Task: estimate the HSE06 result for Ge substituting for Si at the TiC(111)/4H-SiC(000$\bar{1}$) interface (sheet concentration of 3.05×10¹⁴ atoms/cm²) (remark: the cell has a built-in field; an idealized interface; the same calculation in r2SCAN failed its lab check on Si and Ge).
Answer: electron barrier 0.40 eV and hole barrier 2.74 eV